Computed values

ScGaAl2P4 in P4/mmm / r2SCAN+rVV10 / volume of the unit cell (8 atoms): 135.4 Å³
cubic barium metatitanate / rSCAN / volume of the unit cell: 64.14 Å³ / number of formula units Z: 1
Hg(HF2)F·H2O in P21/m / r2SCAN+rVV10 / volume of the unit cell (16 atoms): 151.8 Å³ / volume per atom: 9.490 Å³
TcGa2Sn in Cmce / r2SCAN+rVV10 / volume of the unit cell: 635.8 Å³ / number of formula units Z: 8